DFT results

Q: What does r²SCAN give for Sc3Pd2 [P4/mmm]?
A: The d ln M/d ln V is -0.48 and the inverse volume compressibility is 95.3 GPa.